Formula & Symmetry & Theory & Remark & Result \\
\hline
Rh & - & PBE & - & unit cell volume 56.47 Å³; number of atoms in the cell 4; volume per atom 14.12 Å³ \\
GaNi$_{2}$V & P4/mmm, no. 123 & PBEsol & - & volume of the conventional unit cell 47.12 Å³; number of formula units Z 1; volume per atom 11.78 Å³ \\
Pt$_{2}$BaO$_{5}$ & C2/m, no. 12 & r2SCAN & - & unit-cell volume 447.7 Å³; number of formula units Z 4 \\
ZnLiRbS$_{2}$ & C2/c, no. 15 & OFR2 & - & cell volume V (Z = 4) 434.1 Å³ \\
NbHfSe$_{2}$Te$_{2}$ & C2/m, no. 12 & rev-vdW-DF2 & - & conventional cell volume (12 atoms) 307.3 Å³; volume per atom 25.61 Å³ \\
β-AlNi & - & MS-PBEl & - & volume of the unit cell (2 atoms) 23.72 Å³ \\
AlCu$_{3}$ & I4/mmm, no. 139 & HISS & - & unit cell volume 99.04 Å³; number of atoms in the cell 8 \\
CaPtSn & P4/nmm & r2SCAN & - & cell volume (6 atoms) 146.8 Å³ \\
U$_{3}$SrK$_{4}$O$_{12}$ & Im$\bar{3}$m, no. 229 & r2SCAN & - & unit cell volume 659.2 Å³; number of atoms in the cell 40; volume per atom 16.48 Å³ \\
GeTe & Cmcm, no. 63 & r²SCAN+rVV10 & - & unit cell volume 247.0 Å³; number of formula units Z 4 \\
PaMgKTe$_{3}$ & P2$_{1}$/m, no. 11 & r²SCAN+rVV10 & - & unit-cell volume 420.5 Å³; number of atoms in the cell 12; volume per atom 35.04 Å³ \\
CdSiN$_{2}$ & P$\bar{6}$m2, no. 187 & optB86b-vdW & - & volume of the unit cell (4 atoms) 58.30 Å³ \\
CaSrBa$_{2}$S$_{4}$ & Cmmm, no. 65 & LDA & - & unit cell volume 444.8 Å³; number of formula units Z 2 \\
Sr2Cu3O5 & Immm & PET-OMAD-S (machine-learned potential) & - & conventional cell volume 243.0 Å³; number of atoms in the cell 20 \\
Co6Mg3AlSi2 & Immm & r²SCAN+rVV10 & - & unit cell volume (Z = 2) 273.3 Å³ \\
ZnTe & - & PBEsol & - & cell volume V 221.9 Å³; number of atoms in the cell 8 \\
Zn$_{7}$BiO$_{3}$F$_{13}$ & P2$_{1}$, no. 4 & r²SCAN+rVV10 & - & unit cell volume 561.1 Å³; number of formula units Z 2; volume per atom 11.69 Å³ \\
Ta$_{2}$ZrC$_{3}$ & P$\bar{3}$m1, no. 164 & MACE-MPA-0 (machine-learned potential) & - & unit cell volume (6 atoms) 70.28 Å³; volume per atom 11.71 Å³ \\
W$_{3}$BC$_{3}$ & Imm2, no. 44 & r2SCAN & - & volume of the unit cell (Z = 2) 141.3 Å³ \\
Pb$_{3}$Mn$_{2}$Se$_{2}$Te$_{3}$ & R3m, no. 160 & revPBE0 & not the ground state & unit-cell volume (hexagonal axes, Z = 3) 878.0 Å³ \\
Ag2HgSnSe3Te & Cm & HSE06 & - & cell volume V (16 atoms) 475.0 Å³ \\
Zn$_{2}$SnK$_{2}$Te$_{4}$ & C2/m, no. 12 & LDA & - & unit cell volume (Z = 2) 546.4 Å³; volume per atom 30.35 Å³ \\
Mg3PdAu5Zn3 & Imm2 & CHGNet 0.3.0 (machine-learned potential) & - & unit cell volume 402.6 Å³; number of formula units Z 2; volume per atom 16.77 Å³ \\
SnHgPbS$_{3}$ & P3m1, no. 156 & r2SCAN & - & volume of the unit cell 143.8 Å³; number of formula units Z 1; volume per atom 23.96 Å³ \\